First-principles data

| Crystal | Space group | experimental value | Theory | Result |
|---|---|---|---|---|
| intermetallic Ba<sub>6</sub>PdPt<sub>2</sub>Ag | R3 | - | r²SCAN | distance to the convex hull 62 meV atom⁻¹; cohesive energy (E<sub>coh</sub>) 3.60 eV atom⁻¹; Fermi-level density of states 0.65 per eV per atom; bare Sommerfeld coefficient 15.3 mJ/(mol K²); density 5.77 g/cm³; formation enthalpy with spin-orbit coupling -0.511 eV atom⁻¹ |
| intermetallic Pd<sub>2</sub>AgZn<sub>2</sub> | P4/mbm | - | r²SCAN | distance to the convex hull 91 meV atom⁻¹; cohesive energy (E<sub>coh</sub>) 3.19 eV atom⁻¹; Fermi-level density of states 0.26 per eV per atom; bare Sommerfeld coefficient 3.10 mJ/(mol K²); density 9.95 g/cm³ |
| intermetallic YRh<sub>2</sub>In<sub>2</sub> | P2<sub>1</sub>/m | - | r²SCAN | distance to the convex hull 95 meV atom⁻¹; cohesive energy (E<sub>coh</sub>) 4.59 eV atom⁻¹; Fermi-level density of states 0.56 per eV per atom; bare Sommerfeld coefficient 6.60 mJ/(mol K²); density 8.49 g/cm³ |
| intermetallic MgIr<sub>2</sub>Ga<sub>2</sub> | P4/mbm | - | r²SCAN | distance to the convex hull 16 meV atom⁻¹; cohesive energy (E<sub>coh</sub>) 4.85 eV atom⁻¹; Fermi-level density of states 0.24 per eV per atom; bare Sommerfeld coefficient 2.80 mJ/(mol K²); density 12.08 g/cm³; formation enthalpy with spin-orbit coupling -0.492 eV atom⁻¹ |
| intermetallic Y<sub>5</sub>Mg<sub>4</sub>Al | P4/mmm | - | r²SCAN | distance to the convex hull 9 meV atom⁻¹; cohesive energy (E<sub>coh</sub>) 3.29 eV atom⁻¹; Fermi-level density of states 0.69 per eV per atom; bare Sommerfeld coefficient 16.3 mJ/(mol K²); density 3.53 g/cm³ |
| Ba7Al4Sb9 | Pmmn | density = 5.14 g/cm³ (orthorhombic, single crystal, X-ray density) | r²SCAN+rVV10 | distance to the convex hull 0.0 meV atom⁻¹; cohesive energy (E<sub>coh</sub>) 3.78 eV atom⁻¹; Fermi-level density of states 0.03 per eV per atom; bare Sommerfeld coefficient 1.2 mJ/(mol K²); density 5.09 g/cm³; formation enthalpy with spin-orbit coupling -0.991 eV atom⁻¹ |
| intermetallic Nb<sub>2</sub>VFe<sub>3</sub> | P6<sub>3</sub>/mmc | - | r²SCAN | distance to the convex hull 0.0 meV atom⁻¹; cohesive energy (E<sub>coh</sub>) 5.34 eV atom⁻¹; Fermi-level density of states 0.54 per eV per atom; bare Sommerfeld coefficient 7.62 mJ/(mol K²); density 8.04 g/cm³ |
| intermetallic Ca<sub>2</sub>ZnIn<sub>3</sub> | Pmm2 | - | r²SCAN | distance to the convex hull 45 meV atom⁻¹; cohesive energy (E<sub>coh</sub>) 2.63 eV atom⁻¹; Fermi-level density of states 0.38 per eV per atom; bare Sommerfeld coefficient 5.40 mJ/(mol K²); density 5.33 g/cm³ |
| intermetallic Hf<sub>2</sub>Pd<sub>9</sub>Al | P4/mmm | - | r²SCAN | distance to the convex hull 1 meV atom⁻¹; cohesive energy (E<sub>coh</sub>) 5.25 eV atom⁻¹; Fermi-level density of states 0.22 per eV per atom; bare Sommerfeld coefficient 6.2 mJ/(mol K²); density 12.08 g/cm³; formation enthalpy with spin-orbit coupling -0.811 eV atom⁻¹ |
| thulium nickel germanide TmNiGe<sub>2</sub> | Cmcm | - | r²SCAN | distance to the convex hull 14 meV atom⁻¹; Fermi-level density of states 0.36 per eV per atom; bare Sommerfeld coefficient 3.40 mJ/(mol K²); density 9.07 g/cm³ |
| Cu3In2Cr4Se12 | C2/m | - | r²SCAN | distance to the convex hull 50 meV atom⁻¹; cohesive energy (E<sub>coh</sub>) 3.51 eV atom⁻¹; Fermi-level density of states 0.52 per eV per atom; bare Sommerfeld coefficient 25.8 mJ/(mol K²); density 5.83 g/cm³ |
| YNiB4 | Pbam | - | r²SCAN | distance to the convex hull 63 meV atom⁻¹; cohesive energy (E<sub>coh</sub>) 6.16 eV atom⁻¹; Fermi-level density of states 0.29 per eV per atom; bare Sommerfeld coefficient 4.02 mJ/(mol K²); density 5.50 g/cm³ |
| Sr2NiRhSn4 | Amm2 | - | r²SCAN | distance to the convex hull 15 meV atom⁻¹; cohesive energy (E<sub>coh</sub>) 3.93 eV atom⁻¹; Fermi-level density of states 0.40 per eV per atom; bare Sommerfeld coefficient 7.52 mJ/(mol K²); density 6.96 g/cm³; formation enthalpy with spin-orbit coupling -0.585 eV atom⁻¹ |
| intermetallic Ca<sub>3</sub>Pt | Cmcm | - | r²SCAN+rVV10 | distance to the convex hull 11 meV atom⁻¹; cohesive energy (E<sub>coh</sub>) 3.79 eV atom⁻¹; Fermi-level density of states 0.45 per eV per atom; bare Sommerfeld coefficient 4.28 mJ/(mol K²); density 4.33 g/cm³; formation enthalpy with spin-orbit coupling -0.577 eV atom⁻¹ |
| Sc6P5Cl | C2/m | - | r²SCAN | distance to the convex hull 0.0 meV atom⁻¹; cohesive energy (E<sub>coh</sub>) 5.28 eV atom⁻¹; Fermi-level density of states 0.30 per eV per atom; bare Sommerfeld coefficient 8.6 mJ/(mol K²); density 3.38 g/cm³ |
| strontium aluminum germanide Sr<sub>2</sub>AlGe | P2<sub>1</sub>/m | - | r²SCAN | distance to the convex hull 46 meV atom⁻¹; cohesive energy (E<sub>coh</sub>) 3.28 eV atom⁻¹; Fermi-level density of states 0.53 per eV per atom; bare Sommerfeld coefficient 5.04 mJ/(mol K²); density 3.69 g/cm³ |